According to MACE-MPA-0 (machine-learned potential), CuLiAuPSe₄ (I4̄, #82) (remark: doubtful: the cell and its end members may not have kept one structure) has an energy of mixing ΔE_mix (reference states: AuCu₂PSe₄ and AuLi₂PSe₄, both in space group I4̄2m) of -0.406 meV/atom.